We ran DFT (r2SCAN) on SiB3CP3 (P3m1) and found that its magnetic moment is 0.00 μB per formula unit.

We ran DFT (r2SCAN) on Cs2Ag(CO3)2 (C2/m) and found that its magnetic moment is 0.00 μB/formula unit.

When Ba2FeVO6 (Pmm2) is calculated with DFT (PBE) (remark: another spin order may be lower), the total spin moment is 3.96 μB/formula unit.

We ran r²SCAN+U on SrNi2(AsO4)2 (I41cd) and found that its total magnetic moment is 0.00 μB/formula unit.

We ran r²SCAN+rVV10 on Cs2LaBiS4 (R-3m) and found that its magnetic moment per formula unit is 0.00 μB.

When Ag2BeSiS4 (I-4) is calculated with DFT (r2SCAN), the total magnetic moment is 0.00 μB per formula unit.

We ran hybrid DFT (HSE06) on TiMo2TaO8 (P-6m2) (remark: another spin order may be lower) and found that its magnetic moment is 0.8 μB per formula unit.

When LaNiSn2 (Cmcm) is calculated with DFT (r2SCAN), the total magnetic moment is 0.00 μB/formula unit.

When Ca2Pt3Ga (R-3m) is calculated with DFT (r2SCAN), the magnetic moment per formula unit is 0.00 μB.

When Ta3Ti3C4 (P3m1) is calculated with DFT (r2SCAN) (remark: another spin order may be lower), the total magnetic moment is 1.97 μB per formula unit.

When CoRuF6 (P312) is calculated with DFT (r2SCAN), the net magnetic moment is 5.00 μB per formula unit.

We ran DFT (r2SCAN) on AgMnSe2 (I-42d) and found that its net moment m per formula unit is 4.0 μB.

We ran DFT (r2SCAN) on NaSr2LaSe4 (Cmmm) and found that its magnetic moment is 0.00 μB/formula unit.

When Lu31ScO32(O2)16 (Cm) is calculated with DFT (r2SCAN), the total spin moment per formula unit is 0.00 μB.

When Nb2VSe4Te2 (P3m1) is calculated with DFT (LDA), the total magnetic moment per formula unit is 0.80 μB.

When KGdPdO3 (C2/m) is calculated with hybrid DFT (HSE06), the net magnetic moment is 0.00 μB per formula unit.